Within PBE, HgZnSSe in No. 160 is found to have a cell volume (hexagonal axes, 12 atoms) of 301.3 Å³.

Within OFR2, CsRbAuI in No. 216 is found to have a volume of the conventional unit cell (16 atoms) of 638.7 Å³.

Sc2NiGa in P4/mmm was studied in MS-B86bl, where its cell volume equals 70.09 Å³ and its number of formula units Z equals 1.

Within PET-MAD-S 1.6 (machine-learned potential), TaNbP₂ in No. 44 is found to have a volume of the unit cell of 126.9 Å³, a number of formula units Z of 2 and a volume per atom of 15.86 Å³.

Ta₂Ag₂C in No. 166 was studied in r2SCAN+SOC, where its unit cell volume (hexagonal axes) equals 231.6 Å³ and its number of formula units Z equals 3.

Within r2SCAN, GaSnIrS₂ in No. 8 is found to have a conventional cell volume of 199.4 Å³ and a number of formula units Z of 2.

HfAuCu₄ in No. 216 was studied in MS-B86bl, where its volume of the conventional unit cell equals 324.1 Å³ and its number of formula units Z equals 4.

SiC in No. 24 was studied in PBEsol, where its cell volume equals 173.6 Å³ and its number of formula units Z equals 8.

LaPO₄ in No. 14 was studied in PET-OMat (a learned potential that was trained on PBE), at its own relaxed structure and not DFT's, where its volume of the unit cell (24 atoms) equals 315.1 Å³.

Within PBE, Sc₂MnGe₂ in No. 127 is found to have a unit cell volume of 178.1 Å³, a number of formula units Z of 2 and a volume per atom of 17.81 Å³.

Within r2SCAN, Hf₅MoSi₄ in No. 83 is found to have a unit cell volume (Z = 1) of 172.2 Å³.

AgZn₂Al₂ in No. 166 was studied in r2SCAN, where its unit cell volume (hexagonal axes) equals 233.6 Å³, its number of atoms in the cell equals 15 and its volume per atom equals 15.57 Å³.

Within PBE+D3(BJ), InSe in No. 160 is found to have a unit cell volume (hexagonal axes, 12 atoms) of 348.3 Å³ and a volume per atom of 29.03 Å³.

Within r2SCAN, KLiO₂ in No. 36 is found to have a volume of the conventional unit cell of 205.9 Å³, a number of formula units Z of 4 and a volume per atom of 12.87 Å³.

Au4Sn in I-42m was studied in r2SCAN, where its unit-cell volume equals 217.3 Å³ and its number of atoms in the cell equals 10.

Within rigid-ion Morse (force field), SrTiO3 in P63/mmc is found to have a unit cell volume of 377.3 Å³ and a number of formula units Z of 6.

Within N12, AgAuAl2O4 in P-6m2 is found to have a conventional cell volume of 87.10 Å³ and a number of formula units Z of 1.

η2-AlCu in No. 12 was studied in EAM (force field), where its volume of the unit cell equals 268.8 Å³ and its number of atoms in the cell equals 20.

Ti₃TaCo₄ in No. 166 was studied in r2SCAN, where its unit cell volume (hexagonal axes) equals 326.9 Å³ and its number of formula units Z equals 3.

Within HSEsol+SOC, TiZn₃ in No. 123 is found to have a conventional cell volume of 57.82 Å³ and a number of atoms in the cell of 4.

VFe₃N in No. 221 was studied in SevenNet-l3i5 (machine-learned potential), where its unit cell volume equals 50.80 Å³, its number of formula units Z equals 1 and its volume per atom equals 10.16 Å³.

Within LDA, V in No. 223 is found to have a conventional cell volume (8 atoms) of 102.7 Å³.

Within rev-vdW-DF2, SnGe₃P₄ in No. 12 is found to have a cell volume V of 737.2 Å³ and a number of atoms in the cell of 32.

Within PBE, tetragonal Na₃SbS₄ in No. 114 is found to have a volume of the unit cell of 385.9 Å³ and a number of atoms in the cell of 16.